Simulation summary

r²SCAN+rVV10 gives Co2SmB2 in I4/mmm an incompressibility of 158 GPa.
DFT (r2SCAN) gives SnTiO4 in I41md a main component Vzz of the EFG tensor at Ti of -2.70 ×10²¹ V/m², an asymmetry parameter of the electric field gradient at Ti of 0.27, an abs(CQ) for Ti of 16.1 MHz, a highest Ti NQR frequency of 3.43 MHz, a main component Vzz of the EFG tensor at Sn of 5.92 ×10²¹ V/m² and an asymmetry parameter of the electric field gradient at Sn of 0.18.
r²SCAN+rVV10 predicts that CaLa2ZrAs4 in P2/m has a Ca 3d projected DOS at the Fermi level (states/eV per Ca atom) of 0.036, a La 5d projected DOS at the Fermi level (states/eV per La atom) of 0.11, a La 4f projected DOS at the Fermi level (states/eV per La atom) of 0.033, a Zr 4d projected DOS at the Fermi level (states/eV per Zr atom) of 0.18, an As 4s projected DOS at the Fermi level (states/eV per As atom) of 0.001 and an As 4p projected DOS at the Fermi level (states/eV per As atom) of 0.11.
DFT (r2SCAN) predicts that a neutral missing titanium atom (V_Ti) in InTi3 in Pm-3n (32-atom cell) has an average outward displacement of the defect's nearest neighbors of 0.003 Å and a max. displacement of host atoms of 0.090 Å.